Computed values

BaSr2LaIn4 [R-3m]
functional: r2SCAN
mean atoms-in-molecules (AIM) basin volume for Ba: 29.9 Å3
mean atoms-in-molecules (AIM) basin volume for Sr: 21.8 Å3
mean atoms-in-molecules (AIM) basin volume for La: 28.0 Å3
mean atoms-in-molecules (AIM) basin volume for In: 42.6 Å3

triclinic C₁₆H₈Cl₂Cu₂N₄O₂ [P-1]
functional: r²SCAN+rVV10
mean atoms-in-molecules (AIM) basin volume for Cu: 14.5 Å3
mean atoms-in-molecules (AIM) basin volume for C: 8.8 Å3
mean atoms-in-molecules (AIM) basin volume for O: 17.4 Å3
mean atoms-in-molecules (AIM) basin volume for N: 11.4 Å3
mean atoms-in-molecules (AIM) basin volume for H: 5.6 Å3
mean atoms-in-molecules (AIM) basin volume for Cl: 26.8 Å3

Y2InSn [P21/m]
functional: r2SCAN
mean atoms-in-molecules (AIM) basin volume for Y: 18.7 Å3
mean atoms-in-molecules (AIM) basin volume for In: 36.0 Å3
mean atoms-in-molecules (AIM) basin volume for Sn: 38.2 Å3

Cu3AsSe2S2 [Fmm2]
functional: r2SCAN
mean atoms-in-molecules (AIM) basin volume for Cu: 14.1 Å3
mean atoms-in-molecules (AIM) basin volume for As: 17.9 Å3
mean atoms-in-molecules (AIM) basin volume for Se: 26.1 Å3
mean atoms-in-molecules (AIM) basin volume for S: 22.7 Å3

C14H22CoN4O12 [P-1]
functional: r²SCAN+rVV10
mean atoms-in-molecules (AIM) basin volume for N: 13.7 Å3
mean atoms-in-molecules (AIM) basin volume for H: 3.9 Å3
mean atoms-in-molecules (AIM) basin volume for Co: 9.5 Å3
mean atoms-in-molecules (AIM) basin volume for C: 7.3 Å3
mean atoms-in-molecules (AIM) basin volume for O: 16.8 Å3

trigonal Ti₄In₂BN [P-3m1]
functional: r2SCAN
mean atoms-in-molecules (AIM) basin volume for Ti: 10.6 Å3
mean atoms-in-molecules (AIM) basin volume for In: 26.1 Å3
mean atoms-in-molecules (AIM) basin volume for B: 14.9 Å3
mean atoms-in-molecules (AIM) basin volume for N: 12.4 Å3

monoclinic Eu₂NbVO₆ [P2₁/c]
functional: r²SCAN+U
mean atoms-in-molecules (AIM) basin volume for Eu: 16.2 Å3
mean atoms-in-molecules (AIM) basin volume for Nb: 8.9 Å3
mean atoms-in-molecules (AIM) basin volume for V: 8.3 Å3
mean atoms-in-molecules (AIM) basin volume for O: 12.4 Å3

cubic MgZrRhCu [F-43m]
functional: r2SCAN
mean atoms-in-molecules (AIM) basin volume for Mg: 5.5 Å3
mean atoms-in-molecules (AIM) basin volume for Zr: 14.1 Å3
mean atoms-in-molecules (AIM) basin volume for Rh: 26.4 Å3
mean atoms-in-molecules (AIM) basin volume for Cu: 19.1 Å3

rhombohedral CaAu₂Zn [R-3m]
functional: r2SCAN
mean atoms-in-molecules (AIM) basin volume for Ca: 14.0 Å3
mean atoms-in-molecules (AIM) basin volume for Au: 27.7 Å3
mean atoms-in-molecules (AIM) basin volume for Zn: 15.4 Å3

LaNiGa6 [P4/mmm]
functional: r2SCAN
mean atoms-in-molecules (AIM) basin volume for La: 22.5 Å3
mean atoms-in-molecules (AIM) basin volume for Ni: 14.8 Å3
mean atoms-in-molecules (AIM) basin volume for Ga: 17.7 Å3

Fr2HgH4 [Pnma]
functional: r2SCAN
mean atoms-in-molecules (AIM) basin volume for Fr: 45.1 Å3
mean atoms-in-molecules (AIM) basin volume for Hg: 29.6 Å3
mean atoms-in-molecules (AIM) basin volume for H: 13.6 Å3

triclinic Bi₂HgF₁₂ [P-1]
functional: r²SCAN+rVV10
mean atoms-in-molecules (AIM) basin volume for Bi: 11.7 Å3
mean atoms-in-molecules (AIM) basin volume for Hg: 17.7 Å3
mean atoms-in-molecules (AIM) basin volume for F: 14.7 Å3

BiAuO3 [Cmcm]
functional: r2SCAN
mean atoms-in-molecules (AIM) basin volume for Bi: 18.1 Å3
mean atoms-in-molecules (AIM) basin volume for Au: 18.5 Å3
mean atoms-in-molecules (AIM) basin volume for O: 13.0 Å3

tetragonal Mg₁₂RhIn₃ [P4/mmm]
functional: r2SCAN
mean atoms-in-molecules (AIM) basin volume for Mg: 9.9 Å3
mean atoms-in-molecules (AIM) basin volume for Rh: 57.6 Å3
mean atoms-in-molecules (AIM) basin volume for In: 52.8 Å3

monoclinic Sr₂In₅Sn₄ [C2/m]
functional: r2SCAN
mean atoms-in-molecules (AIM) basin volume for Sr: 21.6 Å3
mean atoms-in-molecules (AIM) basin volume for In: 28.4 Å3
mean atoms-in-molecules (AIM) basin volume for Sn: 34.8 Å3

triclinic C₂₂H₂₄Eu₂O₁₆ [P-1]
functional: r²SCAN+rVV10
mean atoms-in-molecules (AIM) basin volume for Eu: 14.4 Å3
mean atoms-in-molecules (AIM) basin volume for H: 5.0 Å3
mean atoms-in-molecules (AIM) basin volume for C: 8.8 Å3
mean atoms-in-molecules (AIM) basin volume for O: 15.8 Å3

C13H11N3O2 [P-1]
functional: r²SCAN+rVV10
mean atoms-in-molecules (AIM) basin volume for C: 9.1 Å3
mean atoms-in-molecules (AIM) basin volume for H: 5.7 Å3
mean atoms-in-molecules (AIM) basin volume for O: 15.0 Å3
mean atoms-in-molecules (AIM) basin volume for N: 17.8 Å3

rhombohedral Mg₃HfNi₈ [R3m]
functional: r2SCAN
mean atoms-in-molecules (AIM) basin volume for Mg: 5.6 Å3
mean atoms-in-molecules (AIM) basin volume for Hf: 14.2 Å3
mean atoms-in-molecules (AIM) basin volume for Ni: 15.5 Å3

orthorhombic Ca₄PS₂ [Cmcm]
functional: r²SCAN+rVV10
mean atoms-in-molecules (AIM) basin volume for Ca: 15.1 Å3
mean atoms-in-molecules (AIM) basin volume for P: 42.8 Å3
mean atoms-in-molecules (AIM) basin volume for S: 33.3 Å3

rhombohedral Cu₃TeS₃Cl [R3m]
functional: r2SCAN
mean atoms-in-molecules (AIM) basin volume for Cu: 13.7 Å3
mean atoms-in-molecules (AIM) basin volume for Te: 26.0 Å3
mean atoms-in-molecules (AIM) basin volume for S: 22.8 Å3
mean atoms-in-molecules (AIM) basin volume for Cl: 24.5 Å3

triclinic PtC₁₀N₂H₈Br₂Cl₂ [P-1]
functional: r²SCAN+rVV10
mean atoms-in-molecules (AIM) basin volume for N: 11.3 Å3
mean atoms-in-molecules (AIM) basin volume for H: 5.5 Å3
mean atoms-in-molecules (AIM) basin volume for Pt: 20.1 Å3
mean atoms-in-molecules (AIM) basin volume for C: 10.2 Å3
mean atoms-in-molecules (AIM) basin volume for Br: 34.1 Å3
mean atoms-in-molecules (AIM) basin volume for Cl: 29.2 Å3

orthorhombic Ba₂SiTe₅ [Pnma]
functional: r²SCAN+rVV10
mean atoms-in-molecules (AIM) basin volume for Ba: 28.2 Å3
mean atoms-in-molecules (AIM) basin volume for Si: 17.0 Å3
mean atoms-in-molecules (AIM) basin volume for Te: 41.7 Å3

hexagonal K₂PaF₆ [P-62m]
functional: r2SCAN
mean atoms-in-molecules (AIM) basin volume for K: 18.3 Å3
mean atoms-in-molecules (AIM) basin volume for Pa: 16.0 Å3
mean atoms-in-molecules (AIM) basin volume for F: 14.5 Å3

HfWMn [Imma]
functional: r2SCAN
mean atoms-in-molecules (AIM) basin volume for Hf: 14.4 Å3
mean atoms-in-molecules (AIM) basin volume for W: 20.7 Å3
mean atoms-in-molecules (AIM) basin volume for Mn: 14.3 Å3